DFT results

* RbCO$_{2}$F (P2$_{1}$/m): DFT-r2SCAN rubidium electric field gradient (V$_{zz}$) 3.34 ×10²¹ V/m², electric field gradient asymmetry η at the rubidium nucleus 0.73, magnitude of e²qQ/h at the Rb site 10.8 MHz, position of the highest-frequency peak in the rubidium NQR spectrum 5.85 MHz, carbon electric field gradient (V$_{zz}$) -3.80 ×10²¹ V/m², electric field gradient asymmetry η at the carbon nucleus 0.12
* Ag$_{3}$Zn$_{2}$In$_{2}$ (P$\bar{1}$): DFT-r2SCAN zinc electric field gradient (V$_{zz}$) 3.16 ×10²¹ V/m², electric field gradient asymmetry η at the zinc nucleus 0.41, magnitude of e²qQ/h at the Zn site 9.33 MHz, position of the highest-frequency peak in the zinc NQR spectrum 2.72 MHz, indium electric field gradient (V$_{zz}$) 13.0 ×10²¹ V/m², electric field gradient asymmetry η at the indium nucleus 0.36
* CsNa2Ge17 (Fd-3m): DFT-r2SCAN cesium electric field gradient (V$_{zz}$) 0.00 ×10²¹ V/m², sodium electric field gradient (V$_{zz}$) -0.02 ×10²¹ V/m²
* MgZn2-type ThTc$_{2}$: DFT-r2SCAN thorium electric field gradient (V$_{zz}$) -28.2 ×10²¹ V/m², electric field gradient asymmetry η at the thorium nucleus 0.00, magnitude of e²qQ/h at the Th site 2118 MHz, position of the highest-frequency peak in the thorium NQR spectrum 636 MHz
* FeCo$_{4}$Ge (C2/m): DFT-r2SCAN iron electric field gradient (V$_{zz}$) 3.11 ×10²¹ V/m², electric field gradient asymmetry η at the iron nucleus 0.22, germanium electric field gradient (V$_{zz}$) 4.49 ×10²¹ V/m², electric field gradient asymmetry η at the germanium nucleus 0.47, magnitude of e²qQ/h at the Ge site 21.3 MHz, position of the highest-frequency peak in the germanium NQR spectrum 3.49 MHz
* NaCu$_{5}$O$_{2}$(SeO$_{3}$)$_{2}$Cl$_{3}$ (Pnma): r²SCAN+U sodium electric field gradient (V$_{zz}$) -1.25 ×10²¹ V/m², electric field gradient asymmetry η at the sodium nucleus 0.41, magnitude of e²qQ/h at the Na site 3.14 MHz, position of the highest-frequency peak in the sodium NQR spectrum 1.61 MHz
* MgInGaSe$_{4}$ (I$\bar{4}$): r²SCAN+rVV10 selenium electric field gradient (V$_{zz}$) -20.7 ×10²¹ V/m², electric field gradient asymmetry η at the selenium nucleus 0.65
* ZnIn$_{2}$TiO$_{6}$ (R3): DFT-r2SCAN zinc electric field gradient (V$_{zz}$) 6.66 ×10²¹ V/m², electric field gradient asymmetry η at the zinc nucleus 0.00, magnitude of e²qQ/h at the Zn site 19.6 MHz, position of the highest-frequency peak in the zinc NQR spectrum 5.89 MHz, titanium electric field gradient (V$_{zz}$) 2.54 ×10²¹ V/m², electric field gradient asymmetry η at the titanium nucleus 0.00
* Ca$_{2}$RhIrSi$_{2}$ (Ibam): DFT-r2SCAN calcium electric field gradient (V$_{zz}$) -0.99 ×10²¹ V/m², electric field gradient asymmetry η at the calcium nucleus 0.00, magnitude of e²qQ/h at the Ca site 0.972 MHz, position of the highest-frequency peak in the calcium NQR spectrum 0.208 MHz
* C6H7Br2NO (P21/c): r²SCAN+rVV10 oxygen electric field gradient (V$_{zz}$) -17.3 ×10²¹ V/m², electric field gradient asymmetry η at the oxygen nucleus 0.96, magnitude of e²qQ/h at the O site 10.7 MHz, position of the highest-frequency peak in the oxygen NQR spectrum 2.85 MHz, nitrogen electric field gradient (V$_{zz}$) -7.38 ×10²¹ V/m², electric field gradient asymmetry η at the nitrogen nucleus 0.14
* Rb2ZnNiF6 (Fm-3m): r²SCAN+U rubidium electric field gradient (V$_{zz}$) 0.00 ×10²¹ V/m², zinc electric field gradient (V$_{zz}$) 0.014 ×10²¹ V/m², electric field gradient asymmetry η at the zinc nucleus 0.00, magnitude of e²qQ/h at the Zn site 0.041 MHz, position of the highest-frequency peak in the zinc NQR spectrum 0.012 MHz, nickel electric field gradient (V$_{zz}$) 0.00 ×10²¹ V/m²
* Ba$_{2}$SnGe (P2$_{1}$/m): DFT-r2SCAN tin electric field gradient (V$_{zz}$) -20.7 ×10²¹ V/m², electric field gradient asymmetry η at the tin nucleus 0.74, germanium electric field gradient (V$_{zz}$) -11.4 ×10²¹ V/m², electric field gradient asymmetry η at the germanium nucleus 0.63, magnitude of e²qQ/h at the Ge site 54.0 MHz, position of the highest-frequency peak in the germanium NQR spectrum 8.71 MHz
* Mn$_{2}$Te$_{3}$Se (Pm): r²SCAN+rVV10 selenium electric field gradient (V$_{zz}$) 1.04 ×10²¹ V/m², electric field gradient asymmetry η at the selenium nucleus 0.38
* BaEuAl$_{4}$O$_{8}$ (P$\bar{3}$1m): DFT-r2SCAN barium electric field gradient (V$_{zz}$) 1.31 ×10²¹ V/m², electric field gradient asymmetry η at the barium nucleus 0.00, magnitude of e²qQ/h at the Ba site 7.47 MHz, position of the highest-frequency peak in the barium NQR spectrum 3.73 MHz, europium electric field gradient (V$_{zz}$) -12.2 ×10²¹ V/m², electric field gradient asymmetry η at the europium nucleus 0.00
* Ca2AgPuO6 (C2/m): r²SCAN+U silver electric field gradient (V$_{zz}$) 12.3 ×10²¹ V/m², electric field gradient asymmetry η at the silver nucleus 0.22, calcium electric field gradient (V$_{zz}$) -2.27 ×10²¹ V/m², electric field gradient asymmetry η at the calcium nucleus 0.52, magnitude of e²qQ/h at the Ca site 2.24 MHz, position of the highest-frequency peak in the calcium NQR spectrum 0.466 MHz
* BaRh$_{2}$B$_{2}$N (I4/mmm): DFT-r2SCAN boron electric field gradient (V$_{zz}$) -1.40 ×10²¹ V/m², electric field gradient asymmetry η at the boron nucleus 0.00, magnitude of e²qQ/h at the B site 1.37 MHz, position of the highest-frequency peak in the boron NQR spectrum 0.685 MHz, nitrogen electric field gradient (V$_{zz}$) 1.27 ×10²¹ V/m², electric field gradient asymmetry η at the nitrogen nucleus 0.00